Calculated properties

Within r2SCAN+U, Cs2LiCu3F12 (space group R-3m) is found to have an energy lowering from the most stable collinear to a spiral spin structure of 0.0 meV per magnetic atom, a magnitude of the spin-spiral wave vector q of 0 ° per nm and a departure from collinearity between the closest mutually rotated neighbouring moments in the spiral of 0.00 degrees.